Computed values

Sr2Ag2SeTeF2 (space group #99)
functional: DFT-HSE06
calculated largest spacing between adjacent energy levels near the Fermi level: 1.945 eV
calculated energy gap between occupied and unoccupied states: 1.945 eV

a-Si–Al–O–N (23.6 at.% Si, 13.3 at.% Al, 54.9 at.% O and 8.2 at.% N)
functional: DFT-r2SCAN
remark: a learned potential made the glass
E_form: -2.671 eV/atom

SnPbSi2O8 (space group P2/m)
functional: DFT-HSE06
calculated min. direct gap: 2.529 eV

PtIn2 (space group #225), -1.2% (111) biaxial strain
functional: PET-OMAD-S (machine-learned potential)
remark: without LO-TO splitting
maximum zone-center phonon frequency (no LO-TO splitting): 142 cm⁻¹

rhombohedral AgScO2(0001) on tetragonal CuInSe2(101)
functional: r2SCAN+rVV10 with HSE06 band edges
Ev(AgScO2) - Ev(CuInSe2): -0.985 eV
Ec(AgScO2) - Ec(CuInSe2): 1.80 eV

Ti3Ir2Pd (space group P4/mmm)
functional: DFT-r2SCAN
position of the reflectivity dip: 620 nm
reflectance at the dip: 50 %

TiNiGa (space group #189), +1% (10-10) biaxial strain
functional: MACE-MPA-0 (machine-learned potential)
remark: without LO-TO splitting
maximum zone-center phonon frequency (no LO-TO splitting): 238 cm⁻¹

CuAu9In2 (space group #123)
functional: DFT-r2SCAN
calculated band-gap energy (incl. SOC): 0.00 eV